When TlCoInF6 in C2/m, monoclinic is calculated with r²SCAN+U, the DOS effective mass m_d* of the conduction band is 3.0 m_0, the CB effective density of states at 300 K is 1.3e+20 per cm³, the energy offset of the next same-spin conduction band is 0.01 eV, the hole effective mass m_p* is 12 m_0, the valence-band density-of-states effective mass is 12 m_0 and the effective DOS N_v (T = 300 K) is 1e+21 per cm³.
When the alpha-cobalt(II) metavanadate (001) surface in C2/m, monoclinic (O termination above V, from the bulk band edges) is calculated with DFT-HSE06, the surface ionization energy is 7.22 eV.